Simulation summary

* Li2VF5 [C2/c, no. 15]: r2SCAN+U m_h* (3° from a) 26 m_e
* C12H8Cl2N2Pb [C2/c, no. 15]: r2SCAN + SOC spin splitting of the valence band 0.00 meV, valence-band spin-splitting constant 0.00 eV Å, spin-splitting energy ΔE (CB) 0.00 meV, spin-splitting strength α in the conduction band 0.00 eV Å
* Ag2BeSiTe4 [I-4, no. 82], temperature: 300: derived from AMSET without the carriers' screening of phonons (r2SCAN's bands fitted to HSE06's, with spin-orbit coupling), and from the phonons' Boltzmann equation (r2SCAN) maximum n-type thermoelectric figure of merit at 600 K (κ_L scaled from 300 K) 0.72
* Cu7Ag [Pmmm]: r²SCAN calculated bandgap 0.0 eV